First-principles data

With r²SCAN, we obtain for ordered K0.2Na0.8Cl (No. 166) a ΔE_hull of 12 meV/atom, a cohesive energy per atom of 3.28 eV atom⁻¹ and a mass per unit volume of 2.16 g/cm3. Calculations on double perovskite Sr2AlTaO6 (Fm-3m) (+2% uniaxial strain along [110], other dimensions held) with TPSSh yield a computed E_g of 4.49 eV. With r²SCAN, we obtain for K4Zn3PdF12 (Im-3m) a mean atomic spin moment of palladium including its induced spin density of 2 μ_B. With MACE-MPA-0 (machine-learned potential), we obtain for monoclinic niobium ditelluride (+4.5% isotropic strain within the (010) plane) a strain energy per atom of 20.28 meV/atom and an average of the two in-plane principal stresses (tension taken as positive) of 2.118 GPa.